- CrGe (space group P213): DFT (LDA) (remark: other calculations of this phase find no net moment) net magnetisation per formula unit 0.71 Bohr magnetons
- AgPmSb<sub>2</sub> (space group P4/nmm, #129): r2SCAN+rVV10 (remark: 4f moments left out) net magnetisation per formula unit 0.00 Bohr magnetons
- VCu<sub>2</sub>NaSe<sub>4</sub> (space group Ama2, #40): r2SCAN+rVV10 net magnetisation per formula unit 0.00 Bohr magnetons
- CuMgAsSe4 (space group I-4): r2SCAN+rVV10 net magnetisation per formula unit 0.00 Bohr magnetons
- RhAlGa<sub>2</sub>O<sub>6</sub> (space group P2<sub>1</sub>/m, #11): DFT-HSE06 net magnetisation per formula unit 0.00 Bohr magnetons
- TlTi<sub>3</sub>C (space group Pm-3m, #221): DFT-r2SCAN net magnetisation per formula unit 0.00 Bohr magnetons
- PrCuAl3 (space group I4mm): PBEsol+SOC (remark: other calculations of this phase find no net moment) net magnetisation per formula unit 2.03 Bohr magnetons
- CrNi<sub>2</sub>Te<sub>3</sub> (space group P6<sub>3</sub>/mmc, #194): r2SCAN+rVV10 net magnetisation per formula unit 0.00 Bohr magnetons